| crystal | space group | theory | result |
|---|---|---|---|
| monoclinic Ge(BF4)2 | C2/m, No. 12 | r2SCAN+rVV10 | principal component of the electric field gradient at the germanium site -4.98 ×10²¹ V/m²; germanium electric field gradient (EFG) asymmetry parameter 0.17; magnitude of the Ge quadrupole coupling constant 23.6 MHz; maximum germanium nuclear quadrupole resonance (NQR) frequency 3.93 MHz; principal component of the electric field gradient at the boron site -0.30 ×10²¹ V/m²; boron electric field gradient (EFG) asymmetry parameter 0.36 |
| monoclinic Y4BiTeSe2 | P2/m, No. 10 | r2SCAN+rVV10 | principal component of the electric field gradient at the bismuth site -1.91 ×10²¹ V/m²; bismuth electric field gradient (EFG) asymmetry parameter 0.90; magnitude of the Bi quadrupole coupling constant 19.5 MHz; maximum bismuth nuclear quadrupole resonance (NQR) frequency 3.03 MHz; principal component of the electric field gradient at the tellurium site 5.58 ×10²¹ V/m²; tellurium electric field gradient (EFG) asymmetry parameter 0.31 |
| hexagonal Nb4InC2Bi | P-6m2, No. 187 | r2SCAN | principal component of the electric field gradient at the indium site -23.5 ×10²¹ V/m²; indium electric field gradient (EFG) asymmetry parameter 0.00; magnitude of the In quadrupole coupling constant 438 MHz; maximum indium nuclear quadrupole resonance (NQR) frequency 73.0 MHz; principal component of the electric field gradient at the carbon site 0.14 ×10²¹ V/m²; carbon electric field gradient (EFG) asymmetry parameter 0.00 |
| rhombohedral SnAs3 | R-3m, No. 166 | r2SCAN | principal component of the electric field gradient at the tin site 1.20 ×10²¹ V/m²; tin electric field gradient (EFG) asymmetry parameter 0.00; principal component of the electric field gradient at the arsenic site -8.00 ×10²¹ V/m²; arsenic electric field gradient (EFG) asymmetry parameter 0.95; magnitude of the As quadrupole coupling constant 60.1 MHz; maximum arsenic nuclear quadrupole resonance (NQR) frequency 34.3 MHz |